Computed values

MoSi5C6 (P3m1), neutral Si vacancy (site 4 of 5), 48-atom cell / DFT (r2SCAN) / density of states within about 0.4 eV of the Fermi level 0.206 states/eV per atom
Ti5Mn4 (#164) / DFT (r2SCAN) / nearest neighbours (Ti–Mn) 2.54 Å
Ba3SiO5 (#140), Si 2p, reference: silicon, in space group 227 / DFT (r2SCAN) / binding energy from the valence band top 99.60 eV / binding energy shift 0.81 eV / initial state part of the shift -1.15 eV / screening part of the shift 1.96 eV
Pr4Ga2O9 (#14), interstitial gallium (Ga_i) / r2SCAN with HSE06 band edges (remark: further charges may be stable) / zero phonon line (electron capture at charge +2) 2.63 eV / relaxation energy (electron capture at charge +2) 1.16 eV / emission peak if radiative (electron capture at charge +2) 1.47 eV / emission width at 300 K (electron capture at charge +2) 0.68 eV
Cu2AuGa8 (#123) / DFT (r2SCAN) / spin polarisation of the current, negative for the minority spin 0.00 % / lowest plasma frequency of any direction 6.80 eV / highest plasma frequency of any direction 7.09 eV / resistivity times mean free path 11.0 10⁻¹⁶ Ω m² / resistivity times mean free path, along the best axis 10.6 10⁻¹⁶ Ω m² / resistivity times mean free path, along the worst axis 11.8 10⁻¹⁶ Ω m²
NaCoH4 (#123) / hybrid DFT (HSE06) / theoretical band gap 0.49 eV
bcc Co / DFT (r2SCAN) / wavelength (dip in reflectance) 610 nm / reflectance (dip in reflectance) 33 %
HoO(NO3) (#39) / hybrid DFT (HSE06) (remark: 4f levels left out) / theoretical least direct gap 4.71 eV